Q: What does r2SCAN meta-GGA give for Mg3PN in P4/mbm, No. 127?
A: The P 3p electron count per atom (filled states) is 5.0, the VBM-referenced center of mass of the occupied P 3p partial DOS is -2.11 eV, the N 2p electron count per atom (filled states) is 5.1 and the VBM-referenced center of mass of the occupied N 2p partial DOS is -2.86 eV.

Q: What does r2SCAN meta-GGA give for MnFe5 in Cmmm?
A: The Mn 3d electron count per atom (filled states) is 5.8, the occupied Mn 3d band center relative to the Fermi level is -1.98 eV, the Fe 3d electron count per atom (filled states) is 6.7 and the occupied Fe 3d band center relative to the Fermi level is -2.37 eV.

Q: What does r2SCAN meta-GGA give for Au2ZrSn in P4/mmm?
A: The Sn 5p electron count per atom (filled states) is 2.9 and the occupied Sn 5p band center relative to the Fermi level is -3.60 eV.

Task: estimate the r2SCAN meta-GGA result for L12 Pd3Sc in Pm-3m, No. 221.
Answer: Sc 3d electron count per atom (filled states) 1.7, occupied Sc 3d band center relative to the Fermi level -2.58 eV, Pd 4d electron count per atom (filled states) 9.3 and occupied Pd 4d band center relative to the Fermi level -2.72 eV

Q: What does r²SCAN+rVV10 give for In5As3Se3 in Pmm2, No. 25?
A: The In 5s electron count per atom (filled states) is 1.0, the VBM-referenced center of mass of the occupied In 5s partial DOS is -6.10 eV, the In 5p electron count per atom (filled states) is 1.6, the As 4s electron count per atom (filled states) is 1.5, the VBM-referenced center of mass of the occupied As 4s partial DOS is -10.83 eV and the As 4p electron count per atom (filled states) is 3.8.

Task: estimate the r²SCAN+rVV10 result for PtSr2As2 in C2/m, No. 12.
Answer: Pt 5d electron count per atom (filled states) 9.1, occupied Pt 5d band center relative to the Fermi level -3.28 eV, As 4s electron count per atom (filled states) 1.7, occupied As 4s band center relative to the Fermi level -10.71 eV, As 4p electron count per atom (filled states) 4.3 and occupied As 4p band center relative to the Fermi level -2.54 eV

Task: estimate the r2SCAN meta-GGA result for lanthanum aluminate in P-1, No. 2.
Answer: O 2p electron count per atom (filled states) 5.0 and VBM-referenced center of mass of the occupied O 2p partial DOS -1.50 eV

Task: estimate the r²SCAN+rVV10 result for Hg2SeIBr in C2/m, No. 12.
Answer: Br 4p electron count per atom (filled states) 5.5 and VBM-referenced center of mass of the occupied Br 4p partial DOS -2.31 eV

Task: estimate the r2SCAN meta-GGA result for defect stannite ZnGa2Se4 in I-42m.
Answer: Zn 3d electron count per atom (filled states) 10, VBM-referenced center of mass of the occupied Zn 3d partial DOS -6.47 eV, Ga 4s electron count per atom (filled states) 1.0, VBM-referenced center of mass of the occupied Ga 4s partial DOS -7.12 eV, Ga 4p electron count per atom (filled states) 1.7 and Se 4p electron count per atom (filled states) 4.6

Task: estimate the r2SCAN meta-GGA result for GaNiFe2N in P4/mmm, No. 123.
Answer: Fe 3d electron count per atom (filled states) 6.7, occupied Fe 3d band center relative to the Fermi level -3.02 eV, Ni 3d electron count per atom (filled states) 8.8, occupied Ni 3d band center relative to the Fermi level -2.35 eV, Ga 4s electron count per atom (filled states) 1.3 and occupied Ga 4s band center relative to the Fermi level -7.90 eV

Q: What does r2SCAN meta-GGA give for PdNi15Ge4 in P4/mmm, No. 123?
A: The Ni 3d electron count per atom (filled states) is 8.9, the occupied Ni 3d band center relative to the Fermi level is -2.06 eV, the Pd 4d electron count per atom (filled states) is 9.3, the occupied Pd 4d band center relative to the Fermi level is -3.61 eV, the Ge 4s electron count per atom (filled states) is 1.5 and the occupied Ge 4s band center relative to the Fermi level is -9.89 eV.

Task: estimate the r²SCAN+rVV10 result for C6H22Cl4N2Sn in P-1, No. 2.
Answer: N 2p electron count per atom (filled states) 3.5, VBM-referenced center of mass of the occupied N 2p partial DOS -6.94 eV, H 1s electron count per atom (filled states) 0.7, VBM-referenced center of mass of the occupied H 1s partial DOS -5.50 eV, Sn 5s electron count per atom (filled states) 1.1 and VBM-referenced center of mass of the occupied Sn 5s partial DOS -6.19 eV

Task: estimate the r²SCAN+rVV10 result for TcOCl2 in C2/m, No. 12.
Answer: Tc 4d electron count per atom (filled states) 5.2, occupied Tc 4d band center relative to the Fermi level -3.47 eV, O 2p electron count per atom (filled states) 4.7, occupied O 2p band center relative to the Fermi level -5.00 eV, Cl 3p electron count per atom (filled states) 5.3 and occupied Cl 3p band center relative to the Fermi level -4.08 eV

Q: What does r2SCAN meta-GGA give for Co2YSb2 in P4/nmm, No. 129?
A: The Y 4d electron count per atom (filled states) is 2.2, the occupied Y 4d band center relative to the Fermi level is -2.61 eV, the Co 3d electron count per atom (filled states) is 8.1, the occupied Co 3d band center relative to the Fermi level is -1.62 eV, the Sb 5s electron count per atom (filled states) is 1.5 and the occupied Sb 5s band center relative to the Fermi level is -10.34 eV.

Q: What does r2SCAN meta-GGA give for CaLaPd2P2 in P63/mmc?
A: The La 5d electron count per atom (filled states) is 2.0, the La 4f electron count per atom (filled states) is 0.2, the occupied La 4f band center relative to the Fermi level is -1.84 eV, the Pd 4d electron count per atom (filled states) is 9.3, the occupied Pd 4d band center relative to the Fermi level is -3.32 eV and the P 3p electron count per atom (filled states) is 4.0.

Q: What does r²SCAN+U give for CoMo2Sb2O10 in C2/c?
A: The Co 3d electron count per atom (filled states) is 7.1, the VBM-referenced center of mass of the occupied Co 3d partial DOS is -2.52 eV, the Mo 4d electron count per atom (filled states) is 3.3, the VBM-referenced center of mass of the occupied Mo 4d partial DOS is -4.57 eV, the Sb 5s electron count per atom (filled states) is 1.5 and the VBM-referenced center of mass of the occupied Sb 5s partial DOS is -5.78 eV.

Q: What does r2SCAN meta-GGA give for Cr5Rh6Sn in Immm?
A: The Sn 5p electron count per atom (filled states) is 2.8 and the occupied Sn 5p band center relative to the Fermi level is -4.06 eV.

Task: estimate the r2SCAN meta-GGA result for Ag6PdMg5 in Immm, No. 71.
Answer: Pd 4d electron count per atom (filled states) 9.6, occupied Pd 4d band center relative to the Fermi level -2.52 eV, Ag 4d electron count per atom (filled states) 9.9 and occupied Ag 4d band center relative to the Fermi level -5.30 eV

Task: estimate the r²SCAN+rVV10 result for Cs2Br3Cl6 in C2/c, No. 15.
Answer: Cs 5p electron count per atom (filled states) 6.0, VBM-referenced center of mass of the occupied Cs 5p partial DOS -6.55 eV, Br 4p electron count per atom (filled states) 4.8, VBM-referenced center of mass of the occupied Br 4p partial DOS -2.39 eV, Cl 3p electron count per atom (filled states) 5.4 and VBM-referenced center of mass of the occupied Cl 3p partial DOS -1.69 eV

Q: What does r²SCAN+U give for FeSrF5 in C2/c, No. 15?
A: The Fe 3d electron count per atom (filled states) is 5.5, the VBM-referenced center of mass of the occupied Fe 3d partial DOS is -5.17 eV, the F 2p electron count per atom (filled states) is 5.7 and the VBM-referenced center of mass of the occupied F 2p partial DOS is -2.13 eV.

Task: estimate the r2SCAN meta-GGA result for Nd3Ba3NaSi6O20 in Ama2, No. 40.
Answer: Ba 5p electron count per atom (filled states) 5.9, VBM-referenced center of mass of the occupied Ba 5p partial DOS -10.05 eV, Nd 5d electron count per atom (filled states) 1.2, VBM-referenced center of mass of the occupied Nd 5d partial DOS -2.36 eV, Si 3p electron count per atom (filled states) 0.9 and VBM-referenced center of mass of the occupied Si 3p partial DOS -3.72 eV

Q: What does r2SCAN meta-GGA give for GdYAg2O4 in P-3m1?
A: The Ag 4d electron count per atom (filled states) is 9.7, the VBM-referenced center of mass of the occupied Ag 4d partial DOS is -2.49 eV, the Gd 5d electron count per atom (filled states) is 1.2, the VBM-referenced center of mass of the occupied Gd 5d partial DOS is -2.75 eV, the Gd 4f electron count per atom (filled states) is 7.1 and the VBM-referenced center of mass of the occupied Gd 4f partial DOS is -2.37 eV.

Q: What does r2SCAN meta-GGA give for Nb4ZrS8 in P6_3/mmc, No. 194?
A: The Zr 4d electron count per atom (filled states) is 2.6, the Nb 4d electron count per atom (filled states) is 4.2, the S 3p electron count per atom (filled states) is 4.4 and the occupied S 3p band center relative to the Fermi level is -4.52 eV.

Q: What does r²SCAN+rVV10 give for BiAuCl6 in P-1?
A: The Bi 6s electron count per atom (filled states) is 2.0, the VBM-referenced center of mass of the occupied Bi 6s partial DOS is -8.73 eV, the Bi 6p electron count per atom (filled states) is 1.8, the Au 5d electron count per atom (filled states) is 9.0, the VBM-referenced center of mass of the occupied Au 5d partial DOS is -3.62 eV and the Cl 3p electron count per atom (filled states) is 5.4.

Q: What does r²SCAN+U+rVV10 give for Cu3Mg(OH)6Cl2 in P-3m1?
A: The Cl 3p electron count per atom (filled states) is 5.7 and the VBM-referenced center of mass of the occupied Cl 3p partial DOS is -1.58 eV.

Task: estimate the r²SCAN+rVV10 result for InYBa2Se5 in Cmc2_1, No. 36.
Answer: Ba 5p electron count per atom (filled states) 6.0, VBM-referenced center of mass of the occupied Ba 5p partial DOS -12.16 eV, Y 4d electron count per atom (filled states) 1.8, In 5s electron count per atom (filled states) 1.0, VBM-referenced center of mass of the occupied In 5s partial DOS -5.90 eV and In 5p electron count per atom (filled states) 1.6

Task: estimate the r2SCAN meta-GGA result for Al2Ir2NiCrTi2 in P-4m2, No. 115.
Answer: Ti 3d electron count per atom (filled states) 2.9, occupied Ti 3d band center relative to the Fermi level -2.81 eV, Cr 3d electron count per atom (filled states) 5.2, occupied Cr 3d band center relative to the Fermi level -2.32 eV, Ni 3d electron count per atom (filled states) 8.9 and occupied Ni 3d band center relative to the Fermi level -2.47 eV

Q: What does r2SCAN meta-GGA give for Hf7B6CN2 in Cmmm, No. 65?
A: The N 2p electron count per atom (filled states) is 4.1 and the occupied N 2p band center relative to the Fermi level is -5.41 eV.

Q: What does r2SCAN meta-GGA give for PdRu4Zr5 in P4/mmm, No. 123?
A: The Zr 4d electron count per atom (filled states) is 2.9, the occupied Zr 4d band center relative to the Fermi level is -2.84 eV, the Ru 4d electron count per atom (filled states) is 7.4, the occupied Ru 4d band center relative to the Fermi level is -2.76 eV, the Pd 4d electron count per atom (filled states) is 9.2 and the occupied Pd 4d band center relative to the Fermi level is -3.65 eV.

Q: What does r2SCAN meta-GGA give for AlGa3Ti5 in P6_3/mcm, No. 193?
A: The Al 3p electron count per atom (filled states) is 2.2 and the occupied Al 3p band center relative to the Fermi level is -3.79 eV.

Task: estimate the r2SCAN meta-GGA result for HfGaF5 in C2/c, No. 15.
Answer: Ga 4s electron count per atom (filled states) 1.8, VBM-referenced center of mass of the occupied Ga 4s partial DOS -1.27 eV, Ga 4p electron count per atom (filled states) 0.5, VBM-referenced center of mass of the occupied Ga 4p partial DOS -3.66 eV, Hf 5d electron count per atom (filled states) 1.4 and VBM-referenced center of mass of the occupied Hf 5d partial DOS -5.46 eV

Q: What does r2SCAN meta-GGA give for Ni2LaAsN in Cmcm, No. 63?
A: The As 4s electron count per atom (filled states) is 1.6, the occupied As 4s band center relative to the Fermi level is -12.14 eV, the As 4p electron count per atom (filled states) is 3.7, the occupied As 4p band center relative to the Fermi level is -4.49 eV, the N 2p electron count per atom (filled states) is 4.0 and the occupied N 2p band center relative to the Fermi level is -3.21 eV.